Computed values

Within rVV10, orthorhombic C2 N2 Te1 [Cmce] is found to have an energy at which optical absorption first reaches 10 per micrometre of 3.679 eV, a R at 589 nm of 12.46 %, an index of refraction at 589 nm of 2.091, a 589 nm extinction coefficient of 0.000, an index of refraction at 193 nm of 1.955 and a 193 nm extinction coefficient of 1.126.